Compound, Space group, System, Functional, Splitting of the conduction edge between the spins by G0W0 from r2SCAN [eV], Splitting of the valence edge between the spins by G0W0 from r2SCAN [eV]
magnesium nickel oxide MgNi₄O₈, "R3̄m, rhombohedral", start: r²SCAN, G₀W₀@r²SCAN, 0.00, 0.00